Simulation summary

r²SCAN predicts that tetragonal TiVCu₄In₂ (space group P4/mmm, no. 123) has a modulus of the vanadium nuclear quadrupole coupling e²Qq/h of 1.40 MHz, a highest-frequency V NQR line of 0.270 MHz, a principal EFG component V_zz at the Cu site of 1.23 ×10²¹ V/m², a Cu quadrupolar asymmetry parameter η_Q of 0.50, a modulus of the copper nuclear quadrupole coupling e²Qq/h of 6.54 MHz and a highest-frequency Cu NQR line of 3.40 MHz.
r²SCAN gives orthorhombic ScZrPtZn (space group Pmmm, no. 47) a modulus of the zirconium nuclear quadrupole coupling e²Qq/h of 26.4 MHz, a highest-frequency Zr NQR line of 7.91 MHz, a principal EFG component V_zz at the Zn site of 2.74 ×10²¹ V/m², a Zn quadrupolar asymmetry parameter η_Q of 0.80, a modulus of the zinc nuclear quadrupole coupling e²Qq/h of 8.09 MHz and a highest-frequency Zn NQR line of 2.21 MHz.
r²SCAN predicts that Na2CaTiO4 (space group I-42m) has a modulus of the calcium nuclear quadrupole coupling e²Qq/h of 4.85 MHz, a highest-frequency Ca NQR line of 1.04 MHz, a principal EFG component V_zz at the Ti site of 0.70 ×10²¹ V/m², a Ti quadrupolar asymmetry parameter η_Q of 0.00, a modulus of the titanium nuclear quadrupole coupling e²Qq/h of 4.21 MHz and a highest-frequency Ti NQR line of 0.901 MHz.
r²SCAN predicts that trigonal KTl₃Zn₂F₈ (space group P3̄m1, no. 164) has a modulus of the zinc nuclear quadrupole coupling e²Qq/h of 1.96 MHz and a highest-frequency Zn NQR line of 0.587 MHz.
r²SCAN gives monoclinic BaBeUN₃ (space group P2₁/m, no. 11) a modulus of the beryllium nuclear quadrupole coupling e²Qq/h of 0.774 MHz and a highest-frequency Be NQR line of 0.387 MHz.
r²SCAN predicts that hexagonal SrAuGe (space group P6₃/mmc, no. 194) has a modulus of the germanium nuclear quadrupole coupling e²Qq/h of 8.18 MHz and a highest-frequency Ge NQR line of 1.36 MHz.
r²SCAN gives rhombohedral Ti₃N₂ (space group R3̄c, no. 167) a modulus of the nitrogen nuclear quadrupole coupling e²Qq/h of 0.194 MHz and a highest-frequency N NQR line of 0.146 MHz.
r²SCAN predicts that Pd2VTe4 (space group C2/m) has a modulus of the vanadium nuclear quadrupole coupling e²Qq/h of 3.88 MHz and a highest-frequency V NQR line of 0.795 MHz.
r2SCAN+rVV10 gives rhombohedral Na₃La₃SnS₈ (space group R3̄m, no. 166) a modulus of the lanthanum nuclear quadrupole coupling e²Qq/h of 49.4 MHz, a highest-frequency La NQR line of 10.6 MHz, a principal EFG component V_zz at the Sn site of -1.21 ×10²¹ V/m² and a Sn quadrupolar asymmetry parameter η_Q of 0.00.
r2SCAN+rVV10 predicts that C12H30IN6NaO6 (space group R-3) has a modulus of the oxygen nuclear quadrupole coupling e²Qq/h of 9.59 MHz, a highest-frequency O NQR line of 2.58 MHz, a principal EFG component V_zz at the N site of -8.15 ×10²¹ V/m², a N quadrupolar asymmetry parameter η_Q of 0.21, a modulus of the nitrogen nuclear quadrupole coupling e²Qq/h of 4.03 MHz and a highest-frequency N NQR line of 3.23 MHz.
r²SCAN gives NaCuZrTeSe2 (space group Cmcm) a modulus of the copper nuclear quadrupole coupling e²Qq/h of 4.07 MHz, a highest-frequency Cu NQR line of 2.33 MHz, a principal EFG component V_zz at the Zr site of 4.17 ×10²¹ V/m², a Zr quadrupolar asymmetry parameter η_Q of 0.08, a modulus of the zirconium nuclear quadrupole coupling e²Qq/h of 17.7 MHz and a highest-frequency Zr NQR line of 5.32 MHz.
r2SCAN+rVV10 predicts that LiPbLaCl6 (space group P-31c) has a modulus of the chlorine nuclear quadrupole coupling e²Qq/h of 11.1 MHz and a highest-frequency Cl NQR line of 5.96 MHz.